Q: What does HSE give for La3O12SrTi4 (P1, no. 1)?
A: The calculated smallest direct band-gap energy Eg,dir is 1.72 eV.

Task: estimate the r²SCAN result for CuScSn (P63mc, no. 186).
Answer: plasma frequency ωp 1.98 eV, RMS Fermi velocity 4.44 ×10⁵ m/s, interconnect figure of merit ρλ 60.9 ×10⁻¹⁶ Ω m², min. plasma freq. 1.37 eV, ωp,max 2.22 eV and ρ0λ along the best axis 49.8 ×10⁻¹⁶ Ω m²